r²SCAN gives matlockite-type gadolinium oxide chloride a compression modulus of 81 GPa.

r²SCAN+rVV10 predicts that Ba2SrB2S6 [C2/m] has an electron effective mass at 7° from the normal to the ab plane of 0.65 m_e, an electron effective mass along b of 0.70 m_e and a conduction-band effective mass at 7° from the a axis of 1.4 m_e.

r²SCAN with HSE06 band edges predicts that F_O in B2BeNa2O5 [#15] (on the 8f position with (x, y, z) = (0.17, 0.09, 0.87)) has a no-phonon line energy for hole trapping by the defect in charge state -1 of 4.50 eV, a reorganization energy for hole capture by the q = -1 defect of 2.08 eV, a mean energy of the phonons coupled to hole capture by a centre of charge -1 of 99 meV, a classical barrier ΔE_b for non-radiative hole capture in the -1 charge state of 0.71 eV, a luminescence band maximum for radiative capture of a hole by the defect with charge -1 of 2.43 eV and an emission FWHM at 300 K for hole capture in charge state -1 of 1.09 eV.

HSEsol predicts that zinc-blende HgSe [F-43m] has a C33 of 68.5 GPa, a C44 of 25.1 GPa and a C66 of 25.1 GPa. In experiments on it, the C44 is 22 GPa (cubic).